tetragonal As2Cr3O2Sr2 (space group I4/mmm, No. 139)
functional: r²SCAN
theoretical density: 5.57 g cm⁻³
decomposition energy (negative if stable): -28 meV/atom
cohesive energy per atom: 4.39 eV/atom
N(E_F): 0.37 per eV per atom

trigonal Au7Mo2Te4 (space group P-3, No. 147), treated as non-magnetic
functional: r2SCAN+rVV10
theoretical density: 12.37 g cm⁻³
cohesive energy per atom: 3.80 eV/atom
N(E_F): 0.361 per eV per atom

tetragonal Li3MoO4 (space group I-42m, No. 121)
functional: r2SCAN+U
theoretical density: 4.16 g cm⁻³
decomposition energy (negative if stable): 65 meV/atom

tetragonal CrGaNbO6 (space group P42nm, No. 102)
functional: r2SCAN+U
theoretical density: 5.52 g cm⁻³

tetragonal Mg2Se4Sn (space group I-42m, No. 121)
functional: HSE06
theoretical density: 3.945 g cm⁻³
mean nearest-neighbor separation: 2.547 Å
cell parameter a: 6.069 Å
c: 11.05 Å
mean distance between the selenium site and the 3 closest atoms: 2.566 Å

triclinic Ba2NiRuTe6 (space group P-1, No. 2)
functional: r²SCAN
theoretical density: 6.19 g cm⁻³
decomposition energy (negative if stable): 133 meV/atom
cohesive energy per atom: 3.77 eV/atom
N(E_F): 0.23 per eV per atom

hcp Cu (space group P63/mmc, No. 194)
functional: PBEsol
theoretical density: 9.317 g cm⁻³
mean nearest-neighbor separation: 2.521 Å
cell parameter a: 2.521 Å
c: 4.116 Å
mean distance between the copper site and the 12 closest atoms: 2.521 Å
experiment: Cu (Fm-3m): density 8.93 g/cm³ (wire)

trigonal Al2N4Sn3 (space group P3m1, No. 156)
functional: r2SCAN+rVV10
theoretical density: 4.97 g cm⁻³
decomposition energy (negative if stable): 68 meV/atom
cohesive energy per atom: 4.81 eV/atom
N(E_F): 0.15 per eV per atom

tetragonal AcBa2In2O10Ra2Sn (space group P4/mmm, No. 123), treated as non-magnetic
functional: r²SCAN
theoretical density: 7.76 g cm⁻³
cohesive energy per atom: 5.11 eV/atom
N(E_F): 0.075 per eV per atom

triclinic Ge3SrW5 (space group P-1, No. 2)
functional: r²SCAN
theoretical density: 11.78 g cm⁻³
decomposition energy (negative if stable): 88 meV/atom
cohesive energy per atom: 6.02 eV/atom
N(E_F): 0.37 per eV per atom

trigonal CrSSe (space group P3m1, No. 156)
functional: r2SCAN+rVV10
theoretical density: 4.787 g cm⁻³
mean nearest-neighbor separation: 2.392 Å
cell parameter a: 3.416 Å
c: 5.595 Å
mean distance between the chromium site and the 6 closest atoms: 2.421 Å

monoclinic O9Pr2W2 (space group P21/c, No. 14)
functional: HSE06
theoretical density: 7.76 g cm⁻³
decomposition energy (negative if stable): -5 meV/atom
experiment: density 7690 kg/m³